Calculated properties

Formula  Method  Remark  Result  expt.
film of orthorhombic Ca2Si(011) on cubic LaAlO3(110)  r2SCAN+rVV10 with HSE06 band edges  -  VBM of Ca2Si relative to LaAlO3 4.52 eV; CBM of Ca2Si relative to LaAlO3 0.331 eV  -
film of cubic GaSb(100) on tetragonal InGaAs2(001) [zincblende (100)], lattice match 4  r2SCAN+rVV10  not checked against measurements  VBM of GaSb relative to InGaAs2 0.48 eV; CBM of GaSb relative to InGaAs2 0.54 eV  -
F-43m ZnSe(110) on Cc Ga2Se3(010)  r2SCAN+rVV10 with HSE06 band edges  -  VBM of ZnSe relative to Ga2Se3 0.0929 eV; CBM of ZnSe relative to Ga2Se3 0.379 eV  -
film of corundum-type Cr2O3(01-12) on pyroxene-type BiGaO3(100), lattice match 3  r2SCAN+rVV10 with HSE06 band edges  -  VBM of Cr2O3 relative to BiGaO3 0.216 eV; CBM of Cr2O3 relative to BiGaO3 1.82 eV  -
film of B1 KF(100) on orthorhombic Gd3GaO6(110)  r2SCAN+rVV10 with HSE06 band edges  4f levels left out  VBM of KF relative to Gd3GaO6 -2.49 eV; CBM of KF relative to Gd3GaO6 0.585 eV  -
film of cubic Ge(110) on cubic InP(110)  r2SCAN+rVV10 with dielectric-dependent hybrid r2SCAN band edges  -  VBM of Ge relative to InP 0.89 eV  the interface of Ge with InP: valence band offset 0.64 eV (in size, (110) face, amorphous Ge overlayer, photoemission)
film of cubic SrTiO3(110) on monoclinic MgV2O6(001)  r2SCAN+rVV10 with HSE06 band edges  -  VBM of SrTiO3 relative to MgV2O6 0.38 eV; CBM of SrTiO3 relative to MgV2O6 -0.26 eV  -
R-3m NaHoS2(10-14) on P-4m2 AlInP2(001) [zincblende (100)]  r2SCAN+rVV10 with HSE06 band edges  4f levels left out  VBM of NaHoS2 relative to AlInP2 -1.39 eV; CBM of NaHoS2 relative to AlInP2 -0.47 eV  -
P21 HfZrO4(10-2) [ferroelectric hafnia (210)] on Cm ScAl3N4(010) [wurtzite (11-20)]  r2SCAN+rVV10 with HSE06 band edges  -  VBM of HfZrO4 relative to ScAl3N4 -1.42 eV; CBM of HfZrO4 relative to ScAl3N4 -0.74 eV  -
film of tetragonal AlGaAs2(112) [zincblende (110)] on tetragonal CdSnP2(110), lattice match 3  r2SCAN+rVV10 with HSE06 band edges  not checked against measurements  VBM of AlGaAs2 relative to CdSnP2 0.05 eV; CBM of AlGaAs2 relative to CdSnP2 0.60 eV  -
film of tetragonal InGaP2(112) [zincblende (110)] on tetragonal AlInP2(100) [zincblende (110)], lattice match 3  r2SCAN+rVV10 with dielectric-dependent hybrid r2SCAN band edges  not checked against measurements  VBM of InGaP2 relative to AlInP2 0.30 eV; CBM of InGaP2 relative to AlInP2 -0.17 eV  -
film of rhombohedral RbTmO2(10-11) on orthorhombic Bi2SiO5(110)  r2SCAN+rVV10 with HSE06 band edges  4f levels left out  VBM of RbTmO2 relative to Bi2SiO5 0.349 eV; CBM of RbTmO2 relative to Bi2SiO5 1.73 eV  -
Pca21 CoAsS(120) on I-42d CuInSe2(101)  r2SCAN+rVV10 with HSE06 band edges  -  VBM of CoAsS relative to CuInSe2 -0.195 eV; CBM of CoAsS relative to CuInSe2 0.848 eV  -
film of rhombohedral MgCO3(10-14) on rhombohedral AlF3(10-14)  r2SCAN+rVV10 with HSE06 band edges  -  VBM of MgCO3 relative to AlF3 1.82 eV; CBM of MgCO3 relative to AlF3 -1.77 eV  -
film of cubic AlP(100) on cubic CuCl(100), lattice match 2  r2SCAN+rVV10 with HSE06 band edges  this method missed its lab check  VBM of AlP relative to CuCl -0.36 eV; CBM of AlP relative to CuCl -0.45 eV  -
Fd-3m Ca2Ta2O7(100) on I-4 Cu2ZnSnS4(001)  r2SCAN+rVV10 with HSE06 band edges  -  VBM of Ca2Ta2O7 relative to Cu2ZnSnS4 -1.33 eV; CBM of Ca2Ta2O7 relative to Cu2ZnSnS4 1.06 eV  -
Pnma GdAlO3(100) on P42/nmc ZrO2(100)  r2SCAN+rVV10 with HSE06 band edges  4f levels left out  VBM of GdAlO3 relative to ZrO2 -0.93 eV; CBM of GdAlO3 relative to ZrO2 0.21 eV  -
film of hexagonal Si3N4(10-10) on orthorhombic Au2O3(110)  r2SCAN+rVV10 with HSE06 band edges  -  VBM of Si3N4 relative to Au2O3 0.33 eV; CBM of Si3N4 relative to Au2O3 3.62 eV  -
film of tetragonal CdSnAs2(110) on cubic CuI(110)  HSE06  not checked against measurements  VBM of CdSnAs2 relative to CuI 0.18 eV; CBM of CdSnAs2 relative to CuI -2.17 eV  -
film of tetragonal BaTe2(100) on orthorhombic Te2SO7(010)  r2SCAN+rVV10 with HSE06 band edges  -  VBM of BaTe2 relative to Te2SO7 4.25 eV; CBM of BaTe2 relative to Te2SO7 0.51 eV  -
film of cubic CdF2(110) on tetragonal CuBSe2(101), lattice match 2  r2SCAN+rVV10 with HSE06 band edges  -  VBM of CdF2 relative to CuBSe2 -4.03 eV; CBM of CdF2 relative to CuBSe2 -1.15 eV  -
film of tetragonal ZnSnP2(100) on cubic GaP(100), lattice match 2  r2SCAN+rVV10 with HSE06 band edges  not checked against measurements  VBM of ZnSnP2 relative to GaP 0.12 eV; CBM of ZnSnP2 relative to GaP -0.38 eV  -
film of cubic InAs(110) on tetragonal CdZnTe2(112) [zincblende (110)]  r2SCAN+rVV10 with HSE06 band edges  -  VBM of InAs relative to CdZnTe2 0.0768 eV; CBM of InAs relative to CdZnTe2 -1.16 eV  -
R-3c Ga2O3(01-12) on P21 HfZrO4(001) [ferroelectric hafnia (100)]  r2SCAN+rVV10 with HSE06 band edges  -  VBM of Ga2O3 relative to HfZrO4 0.39 eV; CBM of Ga2O3 relative to HfZrO4 -0.70 eV  -
film of cubic AlP(100) on tetragonal Cu2WS4(001)  r2SCAN+rVV10 with HSE06 band edges  -  VBM of AlP relative to Cu2WS4 1.50 eV; CBM of AlP relative to Cu2WS4 1.46 eV  -
film of monoclinic Al2O3(100) on tetragonal Pb2ZrTiO6(110) [perovskite (100)]  r2SCAN+rVV10 with HSE06 band edges  -  VBM of Al2O3 relative to Pb2ZrTiO6 -0.760 eV  -
film of rhombohedral Sb2Te3(0001) on tetragonal BiOF(001)  r2SCAN+rVV10 with HSE06 band edges  -  VBM of Sb2Te3 relative to BiOF 2.49 eV; CBM of Sb2Te3 relative to BiOF -1.50 eV  -
film of cubic InP(110) on cubic InAs(110)  r2SCAN+rVV10 with dielectric-dependent hybrid r2SCAN band edges  -  VBM of InP relative to InAs -0.48 eV  -
film of emplectite BiCuS2(100) on trigonal Te(10-10)  r2SCAN+rVV10 with HSE06 band edges  -  VBM of BiCuS2 relative to Te -0.33 eV  -
film of tetragonal CuInSe2(110) on cubic CdS(110)  r2SCAN+rVV10 with HSE06 band edges  -  VBM of CuInSe2 relative to CdS 1.14 eV; CBM of CuInSe2 relative to CdS -0.230 eV  the interface of CdS with CuInSe2: valence band offset 0.8 eV (CuInSe2's edge is the higher, film, Cu-poor polycrystalline CuInSe2, chemical-bath CdS, S/Se intermixed interface, photoelectron spectroscopy), conduction band offset 0.31 eV (in size, (001) face, CdS on decapped CuInSe2(001), photoemission)
film of cubic SrTe(100) on tetragonal CuGaSe2(110)  r2SCAN+rVV10 with HSE06 band edges  -  VBM of SrTe relative to CuGaSe2 -0.202 eV; CBM of SrTe relative to CuGaSe2 0.632 eV  -
film of monoclinic Ga2O3(100) on tetragonal TmOI(001)  r2SCAN+rVV10 with HSE06 band edges  4f levels left out  VBM of Ga2O3 relative to TmOI -1.44 eV; CBM of Ga2O3 relative to TmOI -1.29 eV  -